Calculated properties

| crystal | symmetry | method | result |
|---|---|---|---|
| NiRe₃ | #194 | r²SCAN | unit cell volume 108.6 Å³; number of atoms in the cell 8; volume per atom 13.57 Å³ |
| TaNiSi | F-43m | LDA | unit cell volume 172.6 Å³; number of atoms in the cell 12 |